1. trigonal Sc$_{2}$Ta$_{3}$Ir$_{5}$ (P-3m1): r2SCAN meta-GGA formation energy per atom -0.59 eV per atom